- Ca2Ir2ZnAl3 (Cm, No. 8): DFT-r2SCAN shear modulus G 34.6 GPa, tensile modulus 86.8 GPa, Poisson ratio (ν) 0.25, density 6.37 g/cm³, bulk modulus B 56.5 GPa, universal anisotropy 0.88
- Hf2SnSSe5 (P3m1, No. 156), +1% (0001) biaxial strain: PET-OMAD-S+D3(BJ) (machine-learned potential) E(ε) − E(0) 1.861 meV per atom, mean in-plane normal stress in the tension-positive convention 1.292 GPa
- Ba2Rh2Si3Ge3 (C2, No. 5), -1.5% [001] uniaxial strain: DFT-HSE06 density of states within about 0.2 eV of the Fermi energy 0.347 states/eV per atom, E(ε) − E(0) 1.655 meV per atom, σ_uniaxial (tensile > 0) -1.790 GPa
- AlMo5W3 (Imm2): EAM (force field) average volume per atom 16.0 Å³ per atom
- YIn3GaN5 (R3m, No. 160): DD-r2SCANH calculated band gap 1.33 eV
- EuZnB5O10 (P2_1/c, No. 14): DFT-HSE06 calculated minimum vertical gap between the valence and conduction bands 3.16 eV
- C18H6F10 (P-1): r2SCAN+rVV10 minimum carbon–hydrogen bond distance d_min 1.08 Å, minimum carbon–fluorine bond distance d_min 1.33 Å, dNN(C–C) 1.36 Å
- BeO2 (Pa-3): DFT-r2SCAN density 3.485 g/cm³, average nearest-neighbour interatomic distance 1.577 Å, length of lattice vector a 4.276 Å, Be-site bond length averaged over the 6 nearest neighbours 1.817 Å